Calculated properties

| compound | symmetry | functional | EFG tensor eigenvalue V_zz for Ba [×10²¹ V/m²] | barium electric field gradient (EFG) asymmetry parameter | modulus of the barium nuclear quadrupole coupling e²Qq/h [MHz] | highest Ba NQR frequency [MHz] | EFG tensor eigenvalue V_zz for O [×10²¹ V/m²] | oxygen electric field gradient (EFG) asymmetry parameter |
|---|---|---|---|---|---|---|---|---|
| Ba2(O2)F2 | P21/c | r2SCAN meta-GGA | -11.6 | 0.55 | 66.1 | 34.7 | 29.2 | 0.03 |